Calculations on NdMg12 (I4/mmm) with r2SCAN meta-GGA yield a nearest neighbours (Mg–Mg) of 2.94 Å and a nearest neighbours (Nd–Mg) of 3.61 Å.
Calculations on monoclinic CdTlCsBr4 (P2_1/m, No. 11) with r2SCAN+rVV10 yield a nearest neighbours (Cd–Br) of 2.56 Å, a nearest neighbours (Tl–Br) of 3.26 Å and a nearest neighbours (Cs–Br) of 3.51 Å.